Computed values

According to r²SCAN+D4, bismuth diselenide (space group C2/m) has an interlayer sliding barrier of 2.42 meV Å⁻² and a sliding energy barrier (higher value if there are two interlayer gaps) of 2.42 meV Å⁻².
At the r²SCAN+rVV10 level, MnGeTe3 (space group R-3) shows an interlayer sliding barrier of 2.12 meV Å⁻² and a sliding energy barrier (higher value if there are two interlayer gaps) of 2.12 meV Å⁻².